First-principles data

hexagonal RbCuSe (space group P6₃/mmc, hexagonal), wavelength: 980, thickness: 1500, diameter: 20, bias: 2, gap: HSE06, bands: hse06 by a photodiode's simulation (drift-diffusion, with HSE06's gap and carriers and r²SCAN+rVV10's spectrum) -> quantum efficiency at a wavelength of 980 nm 0.00 %, bandwidth-efficiency product (BEP) 0.00 GHz